Simulation summary

Calculations on CsZnCl3 (#221) with PBEsol+D3 yield an energy of formation of -1.6 eV per atom. With r2SCAN+rVV10, we obtain for antimony pentachloride (P6<sub>3</sub>/mmc) an energy of formation of -0.9 eV per atom. Calculations on a 2D form of tungsten sulfoselenide (C2/m) (number of layers: 4) with r2SCAN+D3(BJ) yield a cleavage energy of 0.5 J/m². With r2SCAN, we obtain for F<sub>6</sub>MgSn<sub>2</sub> (P2<sub>1</sub>/c) a density of 3.72 g/cm³ and an energy above competing phases of 24 meV/atom. With LDA, we obtain for B<sub>8</sub>Mg<sub>3</sub>Sc (P6/mmm) (remark: doubtful: it includes the strain energy of another functional's geometry) an energy of formation of -0.3 eV per atom. With r2SCAN+rVV10, we obtain for Ag<sub>4</sub>AuSbTe<sub>4</sub> (Cmc2<sub>1</sub>) a net moment of 0.0 μB per atom. With LDA, we obtain for Pt<sub>4</sub>RbTl (Cmmm) a net moment of 0.0 μB per atom. Calculations on lithium zirconium nitride (P-3m1) ([11-20] axis strained uniaxially by +1%) with GW (G0W0@PBEsol) yield a calculated band gap of 2.6 eV. With PBEsol, we obtain for Rb3KH4 (Pm-3m) a mean electron mass of 0.50 electron masses. As measured, LiI (Fm-3m) has a band gap of 6.1 eV (rock salt, mostly low-temperature values). Calculations on lithium iodide (Fm-3m) with GW (G0W0@PBE) yield a calculated band gap of 5.9 eV. Calculations on NaCdAs (P4/nmm) with r2SCAN+rVV10 yield a mean electron mass of 0.06 electron masses. Calculations on Y2MnFe3 (#166) with r2SCAN yield a density of 6.42 g/cm³, an energy above competing phases of 98 meV/atom, a cohesive energy of 4.18 eV/atom and a states at Fermi level of 0.84 per eV per atom.